Simulation summary

1. Al10Si2O19 (space group Pm): DFT-r2SCAN B/G ratio 1.80, longitudinal speed of sound 8.49 km s⁻¹, v_t 4.79 km s⁻¹, average speed of sound 5.33 km s⁻¹, Debye temperature 710 K, theoretical minimum κ_L 2.0 W/m-K
2. SrCa3Rh (space group Pm, monoclinic): DFT-r2SCAN (remark: metallic, and in good metals electrons carry most of the heat) B/G ratio 1.95, longitudinal speed of sound 3.51 km s⁻¹, v_t 1.94 km s⁻¹, average speed of sound 2.16 km s⁻¹, Debye temperature 196 K, theoretical minimum κ_L 0.38 W/m-K
3. Li4CoAlO6 (space group C2, monoclinic): r2SCAN+U mean Bader basin volume V_Bader of Li 2.8 Å3, mean Bader basin volume V_Bader of Co 6.3 Å3, mean Bader basin volume V_Bader of Al 3.1 Å3, mean Bader basin volume V_Bader of O 12.7 Å3
4. Y2Rh3Ge5 (space group Ibam, orthorhombic): DFT-r2SCAN saturation magnetization 0.009 T, DOS spin polarization at E_F 9 %
5. Rb2Y2ZrS6 (space group C2/m): r2SCAN+rVV10 conduction-band effective mass along b 0.49 mₑ, m_e* at 7° from the (100) plane normal 0.88 mₑ, electron m* at 7° relative to the c axis 1.8 mₑ
6. La2BiO2 (space group I4/mmm), +2.25% shear strain between [001] and [100]: DFT-r2SCAN lowest zone-centre optic mode frequency (negative when imaginary) 58.25 cm^-1
7. Sr2YNpO6 (space group P2_1/c, monoclinic): DFT-r2SCAN electron density-of-states effective mass 14 mₑ, N_C (300 K) 1.3e+21 cm⁻³, gap to the next-higher conduction band in the same spin channel 0.00 eV, hole effective mass m_p* 11 mₑ, valence band DOS mass 8.1 mₑ, N_v at 300 K 5.8e+20 cm⁻³
8. K2NaCu2Cl6 (space group C2/m, monoclinic): r2SCAN+U+rVV10 principal EFG component V_zz at the K site -0.85 ×10²¹ V/m², potassium electric field gradient (EFG) asymmetry parameter 0.38, modulus of the potassium nuclear quadrupole coupling e²Qq/h 1.24 MHz, highest-frequency K NQR line 0.635 MHz, principal EFG component V_zz at the Na site -0.51 ×10²¹ V/m², sodium electric field gradient (EFG) asymmetry parameter 0.84
9. Ca2PdAu (space group P21/m): DFT-r2SCAN Pd 4d electron count per atom (filled states) 9.7, Pd 4d-band center vs. E_F (occupied states) -2.64 eV, Au 5d electron count per atom (filled states) 9.8, Au 5d-band center vs. E_F (occupied states) -4.91 eV
10. Cu6FeTiSe8 (space group P-42m, tetragonal): DFT-r2SCAN saturation magnetization 0.073 T, DOS spin polarization at E_F 62 %
11. L12 CrPt3: revTPSS spin moment at the Cr site 2.69 μ_B, spin moment at the Pt site 0.03 μ_B [experiment: ordered moment = 2.22 μB (for Cr, 300 K, ordered alloy), ordered moment = 0.27 μB (Cu3Au (L1_2) type, for Pt, 298 K, antiparallel to Cr moment, neutron diffraction)]
12. Mo2Nb3N5 (space group P-6m2, hexagonal): mBEEF volume per atom 10.4 Å3/atom